First-principles data

## Ni2Pd4AgBi intermetallic in P4/mmm
PBEsol+DMFT results
γ: 76.376 mJ/(mol K²)

## iron lanthanum oxide (Fe2LaO) in Imma
PBEsol+DMFT results
γ: 60.68 mJ/(mol K²)

## samarium nickel phosphide (SmNi2P2) in Fmmm, +3% (001) biaxial strain
PBEsol+DMFT results
γ: 4.555 mJ/(mol K²)

## Ni5Ag3 intermetallic in Cmmm
PBEsol+DMFT results
γ: 129.20 mJ/(mol K²)

## YScNi4Ga2 in P-6m2
PBEsol+DMFT results
γ: 12.584 mJ/(mol K²)

## Co2Au2GaSb in P-6m2
PBEsol+DMFT results
γ: 20.370 mJ/(mol K²)

## dysprosium iron boride (DyFe3B2) in P6/mmm, shear strain of +2.25% between the [11-20] and [0001] directions
PBEsol+DMFT results
γ: 27.966 mJ/(mol K²)

## titanium cobalt silicide (TiCoSi) in P4/nmm, under an applied pressure of 5 GPa
PBEsol+DMFT results
γ: 7.722 mJ/(mol K²)

## RuAg4 intermetallic in R-3m
PBEsol+DMFT results
γ: 16.400 mJ/(mol K²)

## MnAl6Ge2 in P-62m, on the lattice of MnAl6Sn2
PBEsol+DMFT results
γ: 26.514 mJ/(mol K²)

## rhodium silver fluoride (RhAg2F8) in C2/m, (1 0 0) surface plane, film 14.5 angstroms in thickness
PBEsol+DMFT results
γ: 39.21 mJ/(mol K²)

## LaY2Co2B2O3 in I4/mmm, +1% biaxial strain parallel to (001), zero out-of-plane strain
PBEsol+DMFT results
γ: 8.15 mJ/(mol K²)

## strontium tantalum titanium oxide (Sr3Ta2TiO9) in P-3m1, uniaxial strain ε = -2.4% along [11-20]
PBEsol+DMFT results
γ: 11.90 mJ/(mol K²)

## iron nickel boride (Fe2NiB2) in Immm
PBEsol+DMFT results
γ: 48.095 mJ/(mol K²)

## Ti3Ru2Cu intermetallic in P4/mmm
PBEsol+DMFT results
γ: 11.568 mJ/(mol K²)

## ZnRuPt3 in P2/m, 1 + 1 superlattice
PBEsol+DMFT results
γ: 16.060 mJ/(mol K²)